At the rigid-ion Morse (force field) level, MgZn<sub>3</sub>O<sub>4</sub> in Cc shows a volume of the conventional unit cell of 375.5 Å³, a number of formula units Z of 4 and a volume per atom of 11.74 Å³.

According to PBEsol, CdHg<sub>3</sub>Se<sub>4</sub> in I-42m has a volume of the conventional unit cell of 461.1 Å³ and a number of formula units Z of 2.

According to r2SCAN+rVV10, TaWC in P3m1 has a volume of the conventional unit cell of 39.01 Å³ and a number of atoms in the cell of 3.

According to r2SCAN+rVV10, Ge<sub>2</sub>SeTe in Pmc2<sub>1</sub> has a volume of the conventional unit cell of 208.2 Å³ and a number of formula units Z of 2.

According to PBEsol, Cu<sub>4</sub>Pt in C2/m (remark: doubtful: it relaxed to a cell whose proportions differ from the given one's by over 8%) has a volume of the conventional unit cell (Z = 2) of 121.6 Å³.

According to HSE06, Ta<sub>5</sub>Nb<sub>3</sub>AlGaGe<sub>2</sub> in P1 has a volume of the conventional unit cell of 202.0 Å³ and a number of formula units Z of 1.

According to PBE, MgSn<sub>2</sub>F<sub>6</sub> in C2/c has a volume of the conventional unit cell (Z = 4) of 775.1 Å³ and a volume per atom of 21.53 Å³.

According to SevenNet-l3i5 (machine-learned potential), Mg2CuAl in P63/mmc has a volume of the conventional unit cell (8 atoms) of 140.0 Å³ and a volume per atom of 17.50 Å³.